Computed values

Calculations on LiVSi2O6 (P21/c) with r2SCAN+U yield a largest atomic moment of 1.50 μB, a magnetisation of 0.00 T and a lead of parallel spins over the best other order of -16 meV per magnetic atom.